Crystal; Space group; System; Method; Mean ¹⁷O isotropic chemical shift [ppm]; Maximum ¹⁷O magnetic shielding span (σ_33 − σ_11) [ppm]
Ba₄NaO₁₂Sb₃; No. 229; element: O; GIPAW in r2SCAN-L, on the structure from r2SCAN; 231; 104